Computed values

We ran r2SCAN meta-GGA on CrP4Si4 [P1] and found that its unit cell volume (9 atoms) is 154.1 Å³ and its volume per atom is 17.12 Å³. We ran PET-OMat-S (machine-learned potential) on F6MnPt [R-3] (remark: not the ground state) and found that its unit cell volume (hexagonal axes) is 345.8 Å³ and its number of formula units Z is 3. We ran r2SCAN meta-GGA on Ag2IrNa2O4 [P4_2/m] and found that its unit cell volume is 243.0 Å³, its number of formula units Z is 2 and its volume per atom is 13.50 Å³. When Al2GaN6Sc3 [R3] is calculated with DFT (PBE), the unit cell volume (hexagonal axes) is 459.1 Å³, the number of formula units Z is 3 and the volume per atom is 12.75 Å³. We ran r2SCAN meta-GGA on InNdNi4 [F-43m] and found that its unit cell volume is 354.5 Å³ and its number of formula units Z is 4. When Rb3Y3SnS8 [R-3m] is calculated with r²SCAN+rVV10, the unit cell volume (hexagonal axes, Z = 3) is 1266 Å³ and the volume per atom is 28.13 Å³. When Cl9Fe2Tl3 [P-3m1] is calculated with r²SCAN+U+rVV10, the unit cell volume (Z = 1) is 344.1 Å³. When Al3Cu2Pd [P4/mmm] is calculated with r2SCAN meta-GGA, the unit cell volume (Z = 1) is 80.11 Å³ and the volume per atom is 13.35 Å³.